First-principles data

[Boltzmann equation in r2SCAN+rVV10, with S's mass set to 20] rhombohedral Ga₄P₄SZn [R3m], temperature: 300, mass of: S, mass: 20.0: κl,avg (300 K, BTE, r2SCAN, mass of one element modified) = 39.98 W/m·K, lattice thermal conductivity along the most conductive direction at 300 K (BTE, r2SCAN, atomic mass of one element changed) = 42.90 W/m·K, r2SCAN BTE phonon thermal conductivity κph in the direction of poorest heat conduction at 300 K, with one element assigned a different mass = 34.12 W/m·K, ratio of maximum to minimum directional lattice thermal conductivity at 300 K from the Boltzmann transport equation with r2SCAN and an altered atomic mass for one element = 1.26, mean phonon thermal conductivity of the isotopically pure crystal at 300 K from the Boltzmann transport equation in r2SCAN, with the mass of one element altered = 43.45 W/m·K, mean relative phonon linewidth at 300 K (BTE, r2SCAN, one element's mass changed) = 0.59 %
[Boltzmann equation in r2SCAN, with Hg's mass set to 60.7] tetragonal GeHg₂P₄Si [I-4], temperature: 300, mass of: Hg, mass: 60.7: κl,avg (300 K, BTE, r2SCAN, mass of one element modified) = 5.47 W/m·K, lattice thermal conductivity along the most conductive direction at 300 K (BTE, r2SCAN, atomic mass of one element changed) = 5.59 W/m·K, r2SCAN BTE phonon thermal conductivity κph in the direction of poorest heat conduction at 300 K, with one element assigned a different mass = 5.23 W/m·K, ratio of maximum to minimum directional lattice thermal conductivity at 300 K from the Boltzmann transport equation with r2SCAN and an altered atomic mass for one element = 1.07, mean phonon thermal conductivity of the isotopically pure crystal at 300 K from the Boltzmann transport equation in r2SCAN, with the mass of one element altered = 5.50 W/m·K, mean relative phonon linewidth at 300 K (BTE, r2SCAN, one element's mass changed) = 1.98 %